Simulation summary

At the Boltzmann equation in r2SCAN+U level, Mg11Mn2O13 (Immm) shows a mean width of the phonons, as a share of their frequency, in r2SCAN+U at 300 K of 1.1 %.